Calculated properties

compound; symmetry; theory; result
La2 S2 Te1; Immm; PET-OMat-S (machine-learned potential); "unit cell volume 362.0 Å³; number of formula units Z 2"
SnSSe; P2; HSE06+D3(BJ); "cell volume (Z = 1) 80.89 Å³; volume per atom 26.96 Å³"
As1 O6 Pb1 Sb1; P312; SevenNet-0 (machine-learned potential); volume of the conventional unit cell (Z = 1) 128.7 Å³
O5 Sn2 Ta1 Tl2; Cmmm; r²SCAN; volume of the unit cell (20 atoms) 420.4 Å³
Al1 Li1 N4; Pmn21; r²SCAN+rVV10; "unit cell volume 381.6 Å³; number of atoms in the cell 36; volume per atom 10.60 Å³"
Pt2AgGa2; P-3m1; HISS; volume of the unit cell (5 atoms) 85.33 Å³
As1 S1 Sc1; Pnma; r²SCAN+rVV10; "volume of the unit cell (12 atoms) 216.2 Å³; volume per atom 18.02 Å³"
Al5 Ni2; P63/mmc; GGA-PBE; "conventional cell volume 399.1 Å³; number of atoms in the cell 28"